[r²SCAN] orthorhombic MgCdHg2Se4 (Amm2): cell volume = 457.2 Å³, number of formula units Z = 2
[r²SCAN] tetragonal Nb3Ge2 (P4/mbm): cell volume (10 atoms) = 167.0 Å³
[HSE06] hexagonal Ca2Zn2SiAl (P-6m2) (remark: doubtful: it relaxed to a cell whose proportions differ from the given one's by over 8%): cell volume (Z = 1) = 134.6 Å³
[r2SCAN+U] monoclinic NiPdO3 (C2/m): cell volume = 224.8 Å³, number of atoms in the cell = 20
[GGA-PBEsol] TiPdSi2 (P21/m): cell volume (8 atoms) = 117.4 Å³
[r²SCAN] B1 aluminum nitride: cell volume = 65.68 Å³, number of formula units Z = 4
[r²SCAN] orthorhombic RaAu2Cl6 (Immm): cell volume (Z = 2) = 515.5 Å³
[r²SCAN] L12 Pd3Sn (Pm-3m): cell volume = 64.08 Å³, number of formula units Z = 1
[r²SCAN] tetragonal KGaTe2 (I4/mcm): cell volume = 521.8 Å³, number of formula units Z = 4
[LAK] tetragonal ScInN2 (P4/mmm): cell volume = 49.53 Å³, number of formula units Z = 1, volume per atom = 12.38 Å³
[r²SCAN] Au2CdGeSe4 (I-42m): cell volume = 417.7 Å³, number of atoms in the cell = 16
[r²SCAN] tetragonal lithium hydroxide (P4_2): cell volume (Z = 4) = 97.68 Å³, volume per atom = 8.140 Å³
[GGA-PBEsol] calcite lutetium borate: cell volume (hexagonal axes, 30 atoms) = 337.2 Å³
[r2SCAN+rVV10] rhombohedral CdAlBiTe (R3m): cell volume (hexagonal axes) = 396.6 Å³, number of formula units Z = 3, volume per atom = 33.05 Å³
[r²SCAN] BeGeN2 (P-42c): cell volume = 147.2 Å³, number of atoms in the cell = 16
[GGA-PBEsol] MgSn2Sb2 (Cmc21): cell volume = 548.9 Å³, number of formula units Z = 4